DFT results

formula & space group & theory & remark & minimal lattice thermal conductivity (k$_{min}$) [W m⁻¹ K⁻¹] \\
\hline
Ag2Cu3F10 & C2/m & r2SCAN & metallic, and in good metals electrons carry most of the heat & 0.80 \\